{"formula": "C20H26Cl4F2N8P4", "sg": "P-1", "xc": "r2SCAN+rVV10", "electron effective mass [mₑ]": 9.50}
{"formula": "intermetallic Sc2Hf", "sg": "C2/m", "xc": "DFT (r2SCAN)", "Sc 3d orbital occupancy per atom": 1.8, "occupied Sc 3d band center relative to the Fermi level [eV]": -0.99, "Hf 5d orbital occupancy per atom": 3.2, "occupied Hf 5d band center relative to the Fermi level [eV]": -1.10}
{"formula": "lanthanum manganese platinum silicide La2MnPt3Si4", "sg": "P-4m2", "xc": "DFT (r2SCAN)", "Pt–Si nearest-neighbor distance [angstrom]": 2.44, "Mn–Si nearest-neighbor distance [angstrom]": 2.54, "La–Si nearest-neighbor distance [angstrom]": 3.23}
{"formula": "palladium aluminum silicide Pd2AlSi", "sg": "P2_1/c", "xc": "HISS+SOC", "average DOS within approximately ±0.4 eV of the Fermi level [states/eV per atom]": 0.178}
{"formula": "Tl4SSe", "sg": "C2/m", "xc": "rVV10", "lowest ω_opt(Γ) (< 0 if imaginary) [1/cm]": 15.82}
{"formula": "ZnInGaO4", "sg": "R3m", "case": "Bi on In's site", "xc": "r2SCAN with HSE06 band edges", "remark": "further charges may be stable", "emission linewidth at 300 K for electron capture by the +2 charge state [eV]": 0.61}
{"formula": "scandium rhodium aluminum boride Sc2Rh5AlB2", "sg": "P4/mbm", "case": "(210)-oriented surface, top layer Rh2B2, then Rh", "xc": "DFT (r2SCAN)", "electron work function [eV]": 4.77}
{"formula": "intermetallic Sc5Co4Al", "sg": "P4/mmm", "xc": "DFT (r2SCAN)", "formation energy [eV atom⁻¹]": -0.35}
{"formula": "Co2Fe3Nb(PO4)6", "sg": "R3", "xc": "r2SCAN+U", "ratio of bulk modulus to shear modulus": 2.49, "longitudinal speed of sound [km/s]": 7.74, "shear wave velocity [km/s]": 3.96, "mean acoustic wave velocity [km/s]": 4.43, "T_D [K]": 573, "amorphous limit of the lattice thermal conductivity [W/(m K)]": 1.6}
{"formula": "calcium aluminum oxide Ca11Al14O32", "sg": "C2", "case": "O_i defect", "xc": "hybrid DFT (HSE06)", "donor level (+/0) above E_v [eV]": 0.39, "donor level (+/0) below E_c [eV]": 4.51, "acceptor level (0/−) above E_v [eV]": 2.69, "acceptor level (0/−) below E_c [eV]": 2.21, "double acceptor level (−/2−) above E_v [eV]": 3.38, "double acceptor level (−/2−) below E_c [eV]": 1.52}
{"formula": "zinc vanadium selenide Zn2VSe4", "sg": "I-4", "xc": "DFT (r2SCAN)", "V/N [A^3/atom]": 24.3}
{"formula": "intermetallic Y5Sn4", "sg": "P6_3/mcm", "xc": "DFT (r2SCAN)", "formation energy [eV atom⁻¹]": -0.82}
{"formula": "gallium aluminum antimonide Ga4AlSb5", "sg": "R3m", "case": "mobile holes (h⁺)", "xc": "HSE06 with spin–orbit coupling", "maximum S²σ/τ at 900 K for abs(S) ≥ 100 μV/K [×10¹⁰ W/(m K² s)]": 20}
{"formula": "intermetallic Zr2InAl", "sg": "P4/mmm", "case": "+0.5% biaxial strain in the (100) plane", "xc": "DFT (r2SCAN)", "lowest ω_opt(Γ) (< 0 if imaginary) [1/cm]": 100.2}
{"formula": "strontium titanium vanadium oxide SrTiV2O8", "sg": "C2/m", "case": "mobile holes (h⁺)", "xc": "HSE06 with spin–orbit coupling", "Seebeck coefficient (1e+18 cm⁻³ doping, 900 K) [μV K⁻¹]": 768, "Seebeck coefficient (1e+19 cm⁻³ doping, 900 K) [μV K⁻¹]": 570, "Seebeck coefficient (1e+20 cm⁻³ doping, 900 K) [μV K⁻¹]": 373, "Seebeck coefficient (1e+21 cm⁻³ doping, 900 K) [μV K⁻¹]": 183}
{"formula": "calcium nickel ruthenium arsenide Ca2Ni3RuAs4", "sg": "P-4m2", "xc": "DFT (r2SCAN)", "spontaneous magnetization [T]": 0.047, "spin polarization at the Fermi level [%]": 5}
{"formula": "intermetallic Ti2Ta3Nb3", "sg": "Immm", "xc": "SevenNet-0 (machine-learned potential)", "remark": "without LO-TO splitting", "highest Γ-point phonon frequency [1/cm]": 172}
{"formula": "TmVO4", "sg": "I41/amd", "xc": "DFT (r2SCAN)", "upper limit of the phonon spectrum [1/cm]": 982, "highest Γ-point LO phonon wavenumber [1/cm]": 976, "arithmetic mean of the phonon frequencies [1/cm]": 388, "Debye temperature θ_D from the average phonon frequency [K]": 745, "largest frequency gap in the phonon band structure [1/cm]": 267, "ZPVE [meV/atom]": 72.2}
{"formula": "intermetallic Ca4GaAl3", "sg": "Pmm2", "xc": "DFT (r2SCAN)", "color coordinate L*": 80, "a* coordinate in CIELAB color space": 2, "yellowness (b*)": 3, "C*_ab": 4}
{"formula": "TiP2S6 (110)", "sg": "Fdd2", "case": "top layer P, then half a plane of S, 3 S and P, from the bulk band edges", "xc": "hybrid DFT (HSE06)", "E_vac − E_VBM [eV]": 6.63}
{"formula": "CdAlSbS", "sg": "R3m", "xc": "r2SCAN+rVV10 and r2SCAN", "C11 [GPa]": 96.3, "C12 [GPa]": 39.1, "C13 [GPa]": 35.3, "C33 [GPa]": 107, "C44 [GPa]": 20.0, "C14 [GPa]": -8.4}
{"formula": "FeV3O8", "sg": "P1", "xc": "r2SCAN+U", "B_0 [GPa]": 159}
{"formula": "lithium manganese cobalt antimonide LiMn2Co2Sb2", "sg": "P-4m2", "xc": "DFT (r2SCAN)", "largest atomic magnetic moment [Bohr magnetons]": 3.69, "spontaneous magnetization [T]": 0.78, "magnitude of the spin polarization at the Fermi level [%]": 83, "energy of the lowest non-ferromagnetic order relative to the ferromagnetic state [meV per magnetic atom]": 53}
{"formula": "C5H12CuIN2S", "sg": "P-1", "xc": "r2SCAN+rVV10", "C44 [GPa]": 8.5, "C55 [GPa]": 8.3, "C66 [GPa]": 8.5, "C14 [GPa]": -2.7, "C15 [GPa]": 5.0, "C16 [GPa]": -0.4}
{"formula": "intermetallic MoRu6Al5", "sg": "Cmmm", "xc": "DFT (r2SCAN)", "formation energy [eV atom⁻¹]": -0.66}
{"formula": "delafossite CuScO2", "sg": "R-3m", "case": "at 300 K", "xc": "DFT (r2SCAN)", "lattice contribution to the thermal conductivity [W/(m K)]": 23, "phonon thermal conductivity of the isotopically pure crystal [W/(m K)]": 24, "κ_ph with boundary scattering for 100 nm grains [W/(m K)]": 12, "phonon thermal diffusivity [mm²/s]": 9.0, "heat capacity at constant volume (C_v) [MJ/(m³ K)]": 2.56, "heat-capacity-weighted anharmonic phonon linewidth as a percentage of frequency": 1.6}
{"formula": "LiCaAlN2", "sg": "P2/m", "xc": "HSEsol", "calculated minimum direct energy gap [eV]": 3.22, "density [g/cm3]": 3.06, "energy relative to competing phases [meV/atom]": 45}
{"formula": "GdSeF", "sg": "P4/nmm", "xc": "DFT (r2SCAN)", "B_0 [GPa]": 98}
{"formula": "POF", "sg": "P2_1", "xc": "r2SCAN+rVV10", "P-projected mean phonon frequency [1/cm]": 432, "O-projected mean phonon frequency [1/cm]": 481, "F-projected mean phonon frequency [1/cm]": 319}
{"formula": "monoclinic CoGe", "case": "at 300 K", "xc": "DFT (r2SCAN)", "50% thermal conductivity accumulation frequency at 100 nm grain size [1/cm]": 85, "90% thermal conductivity accumulation frequency at 100 nm grain size [1/cm]": 216}
{"formula": "antiperovskite Tb3AlC", "xc": "DFT (r2SCAN)", "EFG V_zz (Al) [×10²¹ V/m²]": 0.00, "EFG V_zz (C) [×10²¹ V/m²]": 0.00}
{"formula": "La2AsTe", "sg": "P4/mmm", "xc": "r2SCAN+rVV10", "V/N [A^3/atom]": 31.6}